InGaS3 (Cmc21), point defect S_Ga
functional: HSE06
transition level above valence band (+3/+1): 0.61 eV
transition level below conduction band (+3/+1): 2.16 eV
transition level above valence band (+1/0): 1.23 eV
transition level below conduction band (+1/0): 1.54 eV
transition level above valence band (0/-1): 1.39 eV
transition level below conduction band (0/-1): 1.38 eV

amorphous InGaZnO4, As on Ga's site, mean over sites
functional: r2SCAN
remark: the same calculation in HSE06 failed its lab check; a learned potential made the glass; only 3 of 6 sites gave a value
transition level above valence band (0/-1): 2.88 eV

Lu2WO6 (P212121), Mn on W's site
functional: HSE06
remark: further charges may be stable
transition level above valence band (+1/0): 0.45 eV
transition level below conduction band (+1/0): 4.51 eV
transition level above valence band (0/-1): 1.02 eV
transition level below conduction band (0/-1): 3.95 eV
transition level above valence band (-1/-2): 1.87 eV
transition level below conduction band (-1/-2): 3.10 eV

monoclinic HfO2 (P21/c), Ta on Hf's site next to Zr on Hf's site
functional: r2SCAN
transition level above valence band (+1/0): 3.85 eV
transition level above valence band (0/-1): 4.31 eV

HfZrO4 (Pc), F_O-W_Hf complex, an ordered alloy
functional: HSE06
transition level above valence band (+3/+2): 2.88 eV
transition level below conduction band (+3/+2): 2.70 eV
transition level above valence band (+2/+1): 3.20 eV
transition level below conduction band (+2/+1): 2.39 eV
transition level above valence band (+1/0): 4.41 eV
transition level below conduction band (+1/0): 1.17 eV

CaP2O6 (Cc), C on O's site, site 4a at 0.11 0.1 0.54
functional: DD-RSH-CAM
transition level above valence band (+2/+1): 3.03 eV
transition level below conduction band (+2/+1): 7.47 eV
transition level above valence band (+1/0): 5.55 eV
transition level below conduction band (+1/0): 4.95 eV
transition level above valence band (0/-1): 6.09 eV
transition level below conduction band (0/-1): 4.41 eV

AcBi3S6 (P21/m), point defect Mg_Ac
functional: r2SCAN+rVV10 with HSE06 band edges
transition level above valence band (+1/-1): 0.74 eV
transition level below conduction band (+1/-1): 1.30 eV

1T-SnSe2 (P-3m1), point defect Ga_Sn
functional: HSE06
remark: further charges may be stable
transition level above valence band (+1/-1): 0.50 eV
transition level below conduction band (+1/-1): 0.81 eV